Computed values

crystal, symmetry, case, theory, density of states within about 0.2 eV of the Fermi level [states/eV per atom]
Pd5Au4Bi, #123, "(110) facet, thickness t = 4.7 Å", WC, 0.638